We ran PET-OMat-S (machine-learned potential) on LaOsSi3 [I4mm] (-2% biaxial strain in the (001) plane) and found that its lowest zone-center optical phonon frequency (negative if imaginary) is 116.8 1/cm.